Calculated properties

Formula, Method, Interfacial energy γ [J/m2]
AuGa in contact with 3C-SiC(110), DFT-r2SCAN, 1.80